Simulation summary

1. Ge_(1−x)Si_x (x = 10%) co-doped with 10^20.44 cm⁻³ Ga and 10^20 cm⁻³ Sn and grown at 900 °C: r2SCAN (remark: in holes, at the solubility limit) log10 of the doping limit in cm⁻³ 20.93
2. NbO4Cl [No. 5]: r2SCAN, of the electrons alone, at long wavelengths optical anisotropy Δn 0.237, n 2.051
3. Hg [No. 191], no spin: GGA-PBE formation energy from the elements 0.0 eV/atom
4. ZnSmPO [No. 166]: r²SCAN mean atomic volume 17 Å3/atom
5. RuLuCa2O6 [No. 14]: r²SCAN maximum magnetic moment on an individual atom 1.60 μB, saturation magnetic polarisation J_s 0.00 T, energy advantage of parallel spin alignment over the best alternative arrangement -27 meV per magnetic atom
6. delta-AuSn [P63/mmc]: SevenNet-l3i5 (machine-learned potential) frequency of the lowest Γ-point optical mode (negative values denote imaginary frequencies) 38.44 cm⁻¹
7. InSbSeTe2, 2D sheet, on the lattice of BiSbSeTe2: DFT-LDA calculated VBM–CBM gap 0.0 eV
8. Pt2Yb2Li [No. 71]: r²SCAN mean atomic volume 20 Å3/atom
9. CrTiBN [No. 63]: r²SCAN volumetric mass density 5.85 g/cm^3, atomization energy per atom 6.01 eV/atom, electronic density of states at the Fermi level N(E_F) 0.28 per eV per atom
10. ThBa2O4 [No. 55], gap: HSE06: the Bethe-Salpeter equation (on r2SCAN's bands) BSE binding energy of the lowest singlet exciton 0.551 eV, first bright exciton energy above S_1 230 meV, total oscillator strength of the lowest bright exciton 0.32 per nm³, lowest bright exciton oscillator strength for optimally polarised light 1.0 per nm³, energy of the lowest singlet exciton relative to the lowest triplet 25.0 meV
11. tetragonal YC2 [No. 139], +0.75% shear strain between [001] and [100]: GGA-PBEsol density of states within about 0.2 eV of the Fermi energy 0.255 states/eV per atom, Fermi-surface average of v_F 9.390 10⁵ m/s, direction-averaged Drude plasma frequency 7.081 eV, direction-averaged resistivity scaling figure of merit (ρ_0λ) 10.07 10⁻¹⁶ Ω m², strain energy per atom 0.002 meV atom⁻¹, tangential stress 0.024 GPa
12. WVSi4 [No. 65]: GGA-PBEsol mean atomic volume 13 Å3/atom